Computed values

According to GGA-PBE, c-ZrO2 has a volume of the conventional unit cell (Z = 4) of 133.9 Å³.
According to GFN1-xTB (tight binding), B1 AlP has a volume of the conventional unit cell of 138.9 Å³ and a number of formula units Z of 4.